First-principles data

Cu1 F6 Nb8 S16 Si2 (space group R3m, No. 160) by vdW-DF3-opt2 -> volume of the unit cell (hexagonal axes, 99 atoms) 1930 Å³
GaAlAsP (space group R3m) by r²SCAN -> unit cell volume (hexagonal axes, 12 atoms) 259.1 Å³, volume per atom 21.59 Å³
zinc-blende ZnS (space group F-43m) by r²SCAN -> volume of the unit cell (8 atoms) 156.3 Å³
In1 N2 Sc1 (space group Pmn2$_{1}$, No. 31) by r²SCAN -> unit cell volume 119.9 Å³, number of formula units Z 2, volume per atom 14.99 Å³
As2 Ir1 Mn1 Sr1 (space group F222, No. 22) by PBEsol -> cell volume V (20 atoms) 383.3 Å³
TiMoS2Te2 (space group P3m1) by r²SCAN+D3(BJ) -> volume of the conventional unit cell (Z = 1) 133.7 Å³, volume per atom 22.28 Å³
Ni1 Pt1 S2 (space group R3m, No. 160) by rev-vdW-DF2 -> cell volume V (hexagonal axes, 12 atoms) 195.0 Å³
Al1 Co1 Ir6 (space group P4/mmm, No. 123) by PBEsol -> volume of the conventional unit cell 108.2 Å³, number of formula units Z 1